First-principles data

ZnInAlSe4 (space group I-4) | r²SCAN+rVV10 and r²SCAN | electron Frohlich coupling: 0.513 | electron polaron binding: 15 meV | electron polaron mass: 0.20 m_e | hole Frohlich coupling: 0.970 | hole polaron binding: 28 meV | hole polaron mass: 0.82 m_e
Ti5Hf5Si6 (space group Amm2) | DFT-r2SCAN | permittivity at 633 nm (ε1): 8.2 | permittivity at 633 nm (ε2): 28
MgLa2Ge (space group P4/mmm) | DFT-r2SCAN | volume: 28.6 Å³ per atom
Al2Ir2Mn2TaZr (space group P-4m2) | DFT-r2SCAN | absorption of a small sphere in water (400 to 700 nm): 11 μm²/μm³ | absorption of a small sphere in water (700 to 1350 nm): 5.0 μm²/μm³
Y3Pd2PtSn3 (space group P-62m) | DFT-r2SCAN | elastic constant (C11): 180 GPa | elastic constant (C12): 67.8 GPa | elastic constant (C13): 81.7 GPa | elastic constant (C33): 150 GPa | elastic constant (C44): 60.6 GPa
GaScO3 (space group C2/c) | DFT-r2SCAN | electron Frohlich coupling: 1.77 | electron polaron binding: 141 meV | electron polaron mass: 0.75 m_e | hole Frohlich coupling: 3.93 | hole polaron binding: 325 meV | hole polaron mass: 7.5 m_e
Zr3Te2 (space group I4/mmm) | DFT-r2SCAN | shear modulus: 29 GPa | Young's modulus: 70 GPa
bilayer with antimony triiodide on top of antimonene | r²SCAN+rVV10 with HSE06 band edges | electron barrier from the lower sheet into the upper: -0.596 eV
Nb2LaCsO7 (space group P4/mmm) | DFT-r2SCAN | mean Bader basin volume (Cs): 34.4 Å³ | mean Bader basin volume (La): 17.4 Å³ | mean Bader basin volume (Nb): 9.3 Å³ | mean Bader basin volume (O): 14.7 Å³
Mg2Pd3Si2 (space group R3m) | DFT-r2SCAN | states at the Fermi level: 0.40 per eV per atom
Ge5SeS4 (space group C2/m), CB electrons | HSE06 + spin-orbit coupling | Seebeck coefficient at 600 K (doping 1e+18 per cm³): 33 μV/K | Seebeck coefficient at 600 K (doping 1e+19 per cm³): -233 μV/K | Seebeck coefficient at 600 K (doping 1e+20 per cm³): -155 μV/K | Seebeck coefficient at 600 K (doping 1e+21 per cm³): -60 μV/K
La2Ge3Si (space group Fmmm) | DFT-r2SCAN | volume: 23.7 Å³ per atom